Simulation summary

## NaLaS2 [P63/mmc]
r2SCAN results
volume of the conventional unit cell: 209.8 Å³
number of atoms in the cell: 8
volume per atom: 26.22 Å³

## C17H14ClNO [P21]
r2SCAN+rVV10 results
volume of the conventional unit cell: 701.8 Å³
number of atoms in the cell: 68

## CrNSiW [Pmm2, no. 25]
SevenNet-0 (machine-learned potential) results
remark: doubtful: it relaxed to a cell whose proportions differ from the given one's by over 8%
volume of the conventional unit cell (Z = 1): 48.32 Å³

## A15 Mo3Al [Pm-3n]
PBEsol results
volume of the conventional unit cell: 119.3 Å³
number of atoms in the cell: 8

## palladium
r2SCAN+rVV10 results
volume of the conventional unit cell (4 atoms): 59.28 Å³

## C$_{2}$N$_{2}$Ti$_{3}$V [R$\bar{3}$m, no. 166]
AM05 results
volume of the conventional unit cell (hexagonal axes, Z = 3): 224.8 Å³

## baddeleyite-type NNbO
LDA results
volume of the conventional unit cell: 124.2 Å³
number of formula units Z: 4

## β-AuCd
PBE results
volume of the conventional unit cell: 38.84 Å³
number of formula units Z: 1

## KZrTe2 [R-3m]
r2SCAN+rVV10 results
volume of the conventional unit cell (hexagonal axes): 371.9 Å³
number of atoms in the cell: 12

## ZnGeN2 [P21/c]
LDA results
volume of the conventional unit cell: 184.8 Å³
number of atoms in the cell: 16

## Al$_{3}$CoO$_{6}$ [R$\bar{3}$, no. 148]
r2SCAN+U results
volume of the conventional unit cell (hexagonal axes, Z = 6): 511.2 Å³

## cobalt orthosilicate [P2$_{1}$/c, no. 14]
PBE+U results
volume of the conventional unit cell: 303.0 Å³
number of formula units Z: 4
volume per atom: 10.82 Å³

## Al$_{5}$As$_{4}$B$_{2}$Sb$_{3}$ [R3m, no. 160]
PET-OMat-S (machine-learned potential) results
volume of the conventional unit cell (hexagonal axes, Z = 3): 977.4 Å³

## zinc pertechnetate [P$\bar{3}$m1, no. 164]
r2SCAN+rVV10 results
volume of the conventional unit cell: 166.7 Å³
number of atoms in the cell: 11

## Pb$_{3}$Sr [Pm$\bar{3}$m, no. 221]
PBE results
volume of the conventional unit cell (4 atoms): 128.6 Å³

## L12 FePd3 [Pm-3m]
PBEsol results
volume of the conventional unit cell (4 atoms): 55.97 Å³

## GST124 [I$\bar{4}$m2, no. 119]
LDA results
volume of the conventional unit cell: 431.2 Å³
number of atoms in the cell: 14

## LuNi2 Laves phase [Fd-3m]
optPBE-vdW results
volume of the conventional unit cell (24 atoms): 357.4 Å³

## tin dioxide [P6$_{2}$22, no. 180]
r2SCAN results
volume of the conventional unit cell (Z = 3): 205.6 Å³
volume per atom: 22.85 Å³

## BaHPO3 [R3m]
r2SCAN+rVV10 results
volume of the conventional unit cell (hexagonal axes, Z = 3): 258.1 Å³

## Sn7SSe4Te2 [R-3m]
PBEsol results
volume of the conventional unit cell (hexagonal axes): 1142 Å³
number of formula units Z: 3

## ordered Si$_{0.625}$Ge$_{0.375}$ [P$\bar{4}$3m, no. 215]
PBE results
volume of the conventional unit cell (8 atoms): 172.4 Å³

## Ga$_{3}$SbTe$_{2}$ [P$\bar{3}$m1, no. 164]
LDA results
volume of the conventional unit cell (6 atoms): 141.8 Å³

## BeAg2TiSe4 [I-4]
CAM-B3LYP results
volume of the conventional unit cell: 381.3 Å³
number of formula units Z: 2

## C$_{4}$CrV$_{2}$Zr [R3m, no. 160]
r2SCAN results
remark: doubtful
volume of the conventional unit cell (hexagonal axes, Z = 3): 238.1 Å³

## B$_{3}$CoV [Cmcm, no. 63]
r2SCAN results
volume of the conventional unit cell: 154.0 Å³
number of formula units Z: 4

## LuN$_{5}$Sc$_{4}$ [I4/m, no. 87]
r2SCAN results
volume of the conventional unit cell: 235.4 Å³
number of atoms in the cell: 20
volume per atom: 11.77 Å³

## bcc tantalum
MS2 results
volume of the conventional unit cell (2 atoms): 35.22 Å³

## W3Pt [Pm-3m]
PBEsol results
volume of the conventional unit cell (4 atoms): 61.63 Å³

## AsSe$_{2}$ [C2/m, no. 12]
rev-vdW-DF2 results
volume of the conventional unit cell (24 atoms): 589.1 Å³

## BaCa$_{4}$O$_{14}$Rb$_{6}$Zr$_{3}$ [C2/m, no. 12]
r2SCAN results
volume of the conventional unit cell: 906.6 Å³
number of formula units Z: 2
volume per atom: 16.19 Å³

## Bi$_{3}$Mo$_{4}$O$_{16}$ [Cc, no. 9]
r2SCAN results
volume of the conventional unit cell (Z = 4): 1248 Å³
volume per atom: 13.56 Å³